Simulation summary

| formula | symmetry | theory | result |
|---|---|---|---|
| rhombohedral Sn₄S₆SeTe | No. 160 | PET-OMat-S (machine-learned potential) | unit cell volume (hexagonal axes) 935.4 Å³; number of formula units Z 3; volume per atom 25.98 Å³ |
| Zr2InC MAX phase | P63/mmc | LAK | unit cell volume (Z = 2) 152.6 Å³; volume per atom 19.08 Å³ |
| monoclinic LiGe₃AsTe₅ | No. 8 | r²SCAN+rVV10 | unit cell volume 527.6 Å³; number of atoms in the cell 20 |
| monoclinic Al₆SbPAs₄ | No. 8 | GFN1-xTB (tight binding) | unit cell volume 530.6 Å³; number of formula units Z 2; volume per atom 22.11 Å³ |
| orthorhombic Ni-Au-Sn compound Ni₂AuSn | No. 59 | DFT-r2SCAN | unit cell volume 115.4 Å³; number of formula units Z 2 |
| monoclinic Mn-Au compound MnAu₄ | No. 12 | DFT-r2SCAN | unit cell volume 173.1 Å³; number of atoms in the cell 10 |
| tetragonal TiSiO₄ | No. 119 | r²SCAN+D3(BJ)-ATM | unit cell volume (12 atoms) 119.5 Å³ |
| GaAlSb2 | Pmc21 | DFT-PBE | unit cell volume 240.8 Å³; number of atoms in the cell 8; volume per atom 30.10 Å³ |
| cubic IrGa₃₂As₇P₂₄ | No. 215 | r²SCANh | unit cell volume 1325 Å³; number of formula units Z 1 |
| cubic Nb-Ir-Pt compound Nb₆IrPt | No. 200 | DFT-r2SCAN | unit cell volume (Z = 1) 137.4 Å³; volume per atom 17.17 Å³ |
| tetragonal Y-Sc-Ga compound YScGa₆ | No. 123 | DFT-r2SCAN | unit cell volume (8 atoms) 144.2 Å³ |
| Mg4WTe3O16 | C2 | DFT-HSE06 | unit cell volume (Z = 2) 525.5 Å³ |